Q: What does vdW-DF2 give for orthorhombic chromium monoboride [Cmcm]?
A: The unit-cell volume is 69.52 Å³ and the number of formula units Z is 4.

Task: estimate the HSE06 hybrid DFT result for LaMn2 [Fd-3m] (remark: not the ground state; doubtful).
Answer: cell volume 621.2 Å³ and number of formula units Z 8

Q: What does DFT-LDA give for half-Heusler CuMgBi [F-43m]?
A: The unit cell volume is 250.4 Å³, the number of atoms in the cell is 12 and the volume per atom is 20.87 Å³.

Task: estimate the GGA-PBE result for hcp cadmium [P6₃/mmc].
Answer: unit cell volume 45.92 Å³ and number of atoms in the cell 2

Task: estimate the PET-MAD-S 1.6 (machine-learned potential) result for orthorhombic Al₃BP₄ [Amm2].
Answer: unit cell volume 292.7 Å³ and number of formula units Z 2

Task: estimate the r2SCAN meta-GGA result for tetragonal Zr₂Au [I4/mmm].
Answer: unit cell volume 126.8 Å³, number of atoms in the cell 6 and volume per atom 21.14 Å³

Task: estimate the HSE06 hybrid DFT result for rhombohedral SbGa₄NAs₄ [R3m].
Answer: cell volume (hexagonal axes, Z = 3) 647.7 Å³

Task: estimate the r2SCAN meta-GGA result for Rb2AlHF4 [P4/mmm].
Answer: volume of the unit cell (Z = 1) 141.8 Å³

Q: What does r²SCAN+rVV10 give for wurtzite beryllium telluride?
A: The volume of the unit cell is 90.20 Å³, the number of atoms in the cell is 4 and the volume per atom is 22.55 Å³.

Q: What does GGA-PBE give for monoclinic AlInO₃ [Cm]?
A: The conventional cell volume is 235.3 Å³ and the number of atoms in the cell is 20.

Task: estimate the HSE06 hybrid DFT result for scheelite-type lithium scandium tetrafluoride.
Answer: volume of the conventional unit cell (Z = 4) 250.8 Å³

Q: What does r²SCAN+D3(BJ) give for monoclinic C₁₀F₄N₄S₄ [P2₁/c]?
A: The volume of the unit cell is 624.4 Å³ and the number of atoms in the cell is 44.

Task: estimate the MACE-MPA-0 (machine-learned potential) result for orthorhombic Ru₂SrBaO₆ [Amm2].
Answer: unit cell volume 263.8 Å³ and number of formula units Z 2

Task: estimate the SevenNet-l3i5 (machine-learned potential) result for trigonal HgPb₅S₆ [P3̄m1].
Answer: unit cell volume (12 atoms) 313.6 Å³ and volume per atom 26.14 Å³

Q: What does r2SCAN meta-GGA give for rhombohedral RhNb₇ [R3̄m]?
A: The volume of the unit cell (hexagonal axes) is 834.2 Å³ and the number of atoms in the cell is 48.

Task: estimate the r²SCAN+rVV10 result for La2O2Te [I4/mmm].
Answer: cell volume 221.2 Å³ and number of formula units Z 2

Q: What does GGA-PBEsol give for B20 BeAu?
A: The unit cell volume (8 atoms) is 102.4 Å³ and the volume per atom is 12.80 Å³.

Q: What does r²SCAN+U give for monoclinic V₂Al₂O₇ [C2/c]?
A: The volume of the unit cell (Z = 4) is 502.0 Å³.

Task: estimate the rVV10 result for hexagonal Mo₃WS₈ [P6̄m2].
Answer: volume of the conventional unit cell 222.6 Å³ and number of formula units Z 1

Task: estimate the r2SCAN meta-GGA result for trigonal Zn₂HgS₂Se [P3m1].
Answer: unit cell volume (Z = 1) 136.0 Å³ and volume per atom 22.66 Å³

Task: estimate the DFT-LDA result for TlSeO3F [P21/m].
Answer: cell volume V 188.3 Å³, number of atoms in the cell 12 and volume per atom 15.69 Å³

Q: What does r2SCAN meta-GGA give for rhombohedral Fe₄CuLiO₈ [R3m]?
A: The unit cell volume (hexagonal axes) is 433.0 Å³ and the number of formula units Z is 3.

Task: estimate the r2SCAN meta-GGA result for tetragonal ordered Mg₀.₅Hg₀.₅Te [I4̄2d].
Answer: conventional cell volume (16 atoms) 553.6 Å³

Task: estimate the GGA-PBEsol result for orthorhombic In₂GaN₃ [Imm2] (remark: doubtful: it relaxed to a cell whose proportions differ from the given one's by over 8%).
Answer: unit-cell volume 168.1 Å³ and number of formula units Z 2